Calculated properties

MnFeNi2 intermetallic [Pmmm, orthorhombic] was studied in MEAM (force field), where its unit cell volume equals 46.40 Å³ and its number of formula units Z equals 1.

Mg4Zn3 [P63/m] was studied in GGA-PBEsol, where its cell volume V (Z = 2) equals 251.9 Å³ and its volume per atom equals 17.99 Å³.

Within GGA-PBE, gold (Au) is found to have a volume of the conventional unit cell (4 atoms) of 71.74 Å³ and a volume per atom of 17.94 Å³.

Mg3Y3PtSi2 (magnesium yttrium platinum silicide) [P-62m, hexagonal] was studied in optB86b-vdW, where its unit cell volume equals 189.6 Å³, its number of formula units Z equals 1 and its volume per atom equals 21.07 Å³.

C4CaN4PbS4 [C2, monoclinic] was studied in HSE06, where its unit cell volume equals 524.3 Å³, its number of formula units Z equals 2 and its volume per atom equals 18.73 Å³.

CaZn4Al2 intermetallic [I4/mmm, tetragonal] was studied in r²SCAN, where its unit cell volume equals 238.5 Å³ and its number of formula units Z equals 2.

FeCu2Ga3 intermetallic [P4/mmm, tetragonal] was studied in GGA-PBEsol, where its volume of the unit cell equals 75.39 Å³ and its number of atoms in the cell equals 6.

Within r²SCAN, rock-salt BaS [Fm-3m] is found to have a unit cell volume of 268.5 Å³ and a number of atoms in the cell of 8.

Within r²SCAN, Ge2MnTiVZr [Pmc21, orthorhombic] is found to have a conventional cell volume (Z = 2) of 193.9 Å³ and a volume per atom of 16.16 Å³.

spinel cadmium aluminate [Fd-3m, cubic] was studied in LDA, where its unit cell volume equals 575.1 Å³, its number of atoms in the cell equals 56 and its volume per atom equals 10.27 Å³.

Cl4PoTe3 [Cm, monoclinic] was studied in LDA (remark: doubtful: it relaxed to a cell whose proportions differ from the given one's by over 8%), where its unit-cell volume (16 atoms) equals 438.4 Å³ and its volume per atom equals 27.40 Å³.

Within r2SCAN+rVV10, Br2OV2 [I4/mmm, tetragonal] is found to have a unit cell volume (10 atoms) of 196.3 Å³.

Br6Rb2Se [Fm-3m, cubic] was studied in GGA-PBEsol, where its unit cell volume (Z = 4) equals 1147 Å³.

AgHg(CO3)F [P-6] was studied in r²SCAN, where its unit cell volume (Z = 1) equals 98.35 Å³.

Within r²SCAN, CaTi2O5 (calcium titanium oxide) [Pbam, orthorhombic] is found to have a unit cell volume (32 atoms) of 377.6 Å³ and a volume per atom of 11.80 Å³.

C2Hf4S3 [R3m, rhombohedral] was studied in r²SCAN, where its cell volume V (hexagonal axes, 27 atoms) equals 452.2 Å³.

HfN2SSe [I-4m2, tetragonal] was studied in PET-MAD-S 1.6 (machine-learned potential), where its cell volume (Z = 2) equals 156.0 Å³.

Within GGA-PBEsol, AgCu2AlIn3 [Amm2] is found to have a cell volume (Z = 4) of 508.5 Å³.

CaMgNi4H4 (calcium magnesium nickel hydride) [Pmn21, orthorhombic] was studied in r²SCAN, where its conventional cell volume (20 atoms) equals 193.2 Å³ and its volume per atom equals 9.660 Å³.

Within r2SCAN+rVV10, anti-Ruddlesden-Popper Ba4OSb2 is found to have a unit cell volume (14 atoms) of 502.2 Å³ and a volume per atom of 35.87 Å³.

Within GGA-PBEsol, GeO4Si [P-3m1, trigonal] is found to have a cell volume V of 232.2 Å³ and a number of formula units Z of 2.

Within r2SCAN+U, manganese hexafluorosilicate (MnSiF6) [P-31c, trigonal] is found to have a cell volume V of 181.6 Å³, a number of atoms in the cell of 16 and a volume per atom of 11.35 Å³.

NbV2W intermetallic [Fm-3m, cubic] was studied in r²SCAN, where its volume of the unit cell equals 240.0 Å³ and its number of formula units Z equals 4.

γ-CuI [F-43m] was studied in LDA, where its unit cell volume equals 200.8 Å³, its number of formula units Z equals 4 and its volume per atom equals 25.10 Å³.

As3GaIn4N2 [Imm2, orthorhombic] was studied in PET-OMat-S (machine-learned potential), where its unit cell volume (Z = 2) equals 441.6 Å³.

MnNiP [P-62m] was studied in r²SCAN, where its unit cell volume (Z = 3) equals 106.0 Å³.

Within r2SCAN+rVV10, YBiSnO6 (yttrium bismuth tin oxide) [P21/c, monoclinic] is found to have a volume of the conventional unit cell (36 atoms) of 462.2 Å³.

Na4O12IBr3 [R3] was studied in GGA-PBEsol, where its volume of the conventional unit cell (hexagonal axes) equals 905.9 Å³, its number of formula units Z equals 3 and its volume per atom equals 15.10 Å³.

Ba2TiNbS6 (barium titanium niobium sulfide) [P-3m1, trigonal] was studied in SevenNet-0 (machine-learned potential), where its cell volume (Z = 1) equals 237.2 Å³.

Within r2SCAN+rVV10, BF5Li2 [I41/amd, tetragonal] is found to have a unit cell volume of 311.7 Å³ and a number of atoms in the cell of 32.

Within r²SCAN, C5NThZr5 [P21/m, monoclinic] is found to have a volume of the conventional unit cell of 333.4 Å³ and a number of formula units Z of 2.

Within r2SCAN+rVV10, LiVTe2 (lithium vanadium telluride) [C2/m, monoclinic] is found to have a cell volume of 184.0 Å³, a number of atoms in the cell of 8 and a volume per atom of 23.00 Å³.